With r²SCAN, we obtain for BiScO4 (P2/c) (calculated at 600 K) a median phonon MFP for thermal transport of 32 nm, a median v_g (heat carriers) of 2.8 km s⁻¹ and a κ-weighted median phonon relaxation time of 9.7 ps.
With r²SCAN, we obtain for U2Mn2C3 (C2/m) a density of states at the Fermi level with spin-orbit coupling of 0.66 per eV per atom.
Calculations on Hf_Mo in molybdenite (molybdenum disulphide) (P6_3/mmc) with r²SCAN+rVV10 with HSE06 band edges yield an ε(0/1-) − E_v of 0.35 eV, an E_c − ε(0/1-) of 1.12 eV, an ε(1-/2-) − E_v of 0.78 eV and an E_c − ε(1-/2-) of 0.70 eV.
With r²SCAN with HSE06 band edges, we obtain for S vacancy in BaPd2S4 (P21/m) (site 2e at 0.8 0.25 0.51) an ε(1+/0) − E_v of 0.55 eV and an E_c − ε(1+/0) of 1.24 eV.
Calculations on Ca6Cu14MgZn2Ag (R3m) with GGA-PBEsol yield an atomic volume of 16.3 A^3/atom.
Calculations on beryllium phosphate (C2/c) with r²SCAN yield an electron m* at 5° relative to the c axis of 0.51 mₑ, a m_e* at 5° from the (100) plane normal of 0.53 mₑ and an effective electron mass in the b direction of 0.57 mₑ.
With GGA-PBEsol, we obtain for Ti2GaZn3 (R-3m) a net magnetization of 0.00 μ_B/atom.
With r²SCAN, we obtain for Cu5ZnP (P4/mmm) a 11 component of the elastic stiffness tensor in Voigt notation of 208 GPa, a 12 component of the elastic stiffness tensor in Voigt notation of 83.3 GPa, a 13 component of the elastic stiffness tensor in Voigt notation of 123 GPa, a 33 component of the elastic stiffness tensor in Voigt notation of 171 GPa, a 44 component of the elastic stiffness tensor in Voigt notation of 65.6 GPa and a 66 component of the elastic stiffness tensor in Voigt notation of 43.7 GPa.
Calculations on Ba4AsSe3 (Pm-3m) with r²SCAN+rVV10 yield an E_form of -2.02 eV/atom.
With HSE06 + spin-orbit coupling, we obtain for the InP/AlPSb (Sb content 68.75%) interface grown on InP(001) an electron barrier from the first layer into the second layer of 0.571 eV, a hole barrier from the first layer into the second layer of -0.606 eV, a calculated E_g(first layer) of 1.384 eV and a calculated E_g(second layer) of 1.349 eV.
Calculations on Ag3TeSe4 (Cmmm) with r²SCAN+rVV10 yield a D_calc of 7.30 g/cc, an energy relative to competing phases of 24 meV per atom, a cohesive energy per atom of 2.91 eV/atom and an electronic density of states at the Fermi level N(E_F) of 0.45 per eV per atom.
Calculations on neptunyl fluoride (R-3m) with HSE yield a calculated 1L band gap of 3.60 eV.
With r²SCAN+rVV10, we obtain for ZrRuFeGe (F-43m) an atomic volume of 14.2 A^3/atom.
With r²SCAN, we obtain for NaGdO2 (I4_1/amd) (calculated at 600 K) a percentage ratio of third-order to harmonic forces under classical thermal sampling of 22, a four-phonon percentage of the total scattering rate of heat-carrying phonons of 29 and a tunnelling contribution as a percentage of thermal conductivity of 16.
Calculations on MgCo6P4 (P-6m2) with r²SCAN yield a Mg-projected ⟨ω_ph⟩ of 236 1/cm, a Co-projected ⟨ω_ph⟩ of 230 1/cm and a P-projected ⟨ω_ph⟩ of 349 1/cm.
With r²SCAN+rVV10 with HSE06 band edges, we obtain for the cubic ZnSe2 (100)/hexagonal BN (0001) interface a hole barrier from the film into the substrate of 1.48 eV and an electron barrier from the substrate into the film of -2.38 eV.